Computed values

GaMnNiZn (F-43m) was studied in r2SCAN, where its colour CIELAB (L*) equals 66, its colour CIELAB (a*) equals 7, its colour CIELAB (b*) equals -12 and its colour CIELAB (C*) equals 14. HoZn2 (Imma) was studied in r2SCAN, where its colour CIELAB (L*) equals 78, its colour CIELAB (a*) equals 1, its colour CIELAB (b*) equals 11 and its colour CIELAB (C*) equals 11. Within r2SCAN, Ge4IrPt3 (Pm) is found to have a colour CIELAB (L*) of 75, a colour CIELAB (a*) of 0.00, a colour CIELAB (b*) of -2 and a colour CIELAB (C*) of 2. Within r2SCAN, BNdRh3 (Pm-3m) is found to have a colour CIELAB (L*) of 78, a colour CIELAB (a*) of 1, a colour CIELAB (b*) of -4 and a colour CIELAB (C*) of 4. Nb3Ru2Ir (Cmmm) was studied in r2SCAN, where its colour CIELAB (L*) equals 83, its colour CIELAB (a*) equals -1, its colour CIELAB (b*) equals 2 and its colour CIELAB (C*) equals 2. Within r2SCAN, AuNdSb (P6_3/mmc) is found to have a colour CIELAB (L*) of 78, a colour CIELAB (a*) of -5, a colour CIELAB (b*) of 7 and a colour CIELAB (C*) of 8. GeTe4Y4 (C2/m) was studied in r2SCAN+rVV10, where its colour CIELAB (L*) equals 66, its colour CIELAB (a*) equals 1, its colour CIELAB (b*) equals 2 and its colour CIELAB (C*) equals 2. Within r2SCAN, CoPt4 (I4/mmm) is found to have a colour CIELAB (L*) of 88, a colour CIELAB (a*) of 1, a colour CIELAB (b*) of 4 and a colour CIELAB (C*) of 4. Within r2SCAN, La2RhSn3 (Cm) is found to have a colour CIELAB (L*) of 77, a colour CIELAB (a*) of 3, a colour CIELAB (b*) of 2 and a colour CIELAB (C*) of 3. Al3Pt4Zr (R-3m) was studied in r2SCAN, where its colour CIELAB (L*) equals 80, its colour CIELAB (a*) equals -2, its colour CIELAB (b*) equals 10 and its colour CIELAB (C*) equals 10. Ba2Ca6Ir (Fm-3m) was studied in r2SCAN, where its colour CIELAB (L*) equals 76, its colour CIELAB (a*) equals 1, its colour CIELAB (b*) equals -3 and its colour CIELAB (C*) equals 3. La3Pt4Al2 (C2/m) was studied in r2SCAN, where its colour CIELAB (L*) equals 76, its colour CIELAB (a*) equals 4, its colour CIELAB (b*) equals 7 and its colour CIELAB (C*) equals 8. Within r2SCAN, CaCuRh (Imma) is found to have a colour CIELAB (L*) of 81, a colour CIELAB (a*) of -1, a colour CIELAB (b*) of 3 and a colour CIELAB (C*) of 3. Al3SrZn (I4mm) was studied in r2SCAN, where its colour CIELAB (L*) equals 80, its colour CIELAB (a*) equals 3, its colour CIELAB (b*) equals -2 and its colour CIELAB (C*) equals 4. Within r2SCAN+rVV10, La6S3Sb2Te (C2/m) is found to have a colour CIELAB (L*) of 58, a colour CIELAB (a*) of -3, a colour CIELAB (b*) of -7 and a colour CIELAB (C*) of 7. Ca2Ag2Au15 (R-3m) was studied in r2SCAN, where its colour CIELAB (L*) equals 83, its colour CIELAB (a*) equals 8, its colour CIELAB (b*) equals 17 and its colour CIELAB (C*) equals 18.